LaCuSn (space group #194), electrons in the conduction band by r2SCAN with spin–orbit coupling (remark: The undoped crystal's own electrons and holes change the coefficient by 10 μV/K or more up to 10²¹ per cm³ at 300 K, up to 10²¹ at 600 K and up to 10²¹ at 900 K, and the second set's often at heavier doping and lower temperature too. Those values hang on the overlap, and on giving electrons and holes the same relaxation time. r2SCAN can close a real gap. HSE06 gives these bands no gap) -> Seebeck coefficient at 600 K and a carrier concentration of 1e+18 cm⁻³ -20 uV/K, Seebeck coefficient at 600 K and a carrier concentration of 1e+19 cm⁻³ -20 uV/K, Seebeck coefficient at 600 K and a carrier concentration of 1e+20 cm⁻³ -21 uV/K, Seebeck coefficient at 600 K and a carrier concentration of 1e+21 cm⁻³ -27 uV/K
DyCuGe (space group P63mc), electrons by r2SCAN with spin–orbit coupling (remark: The undoped crystal's own electrons and holes change the coefficient by 10 μV/K or more up to 10²¹ per cm³ at 300 K, up to 10²¹ at 600 K and up to 10²¹ at 900 K, and the second set's often at heavier doping and lower temperature too. Those values hang on the overlap, and on giving electrons and holes the same relaxation time. r2SCAN can close a real gap. In the DFT code and without spin-orbit coupling, HSE06 gives these bands no gap) -> Seebeck coefficient at 600 K and a carrier concentration of 1e+18 cm⁻³ -27 uV/K, Seebeck coefficient at 600 K and a carrier concentration of 1e+19 cm⁻³ -27 uV/K, Seebeck coefficient at 600 K and a carrier concentration of 1e+20 cm⁻³ -28 uV/K, Seebeck coefficient at 600 K and a carrier concentration of 1e+21 cm⁻³ -31 uV/K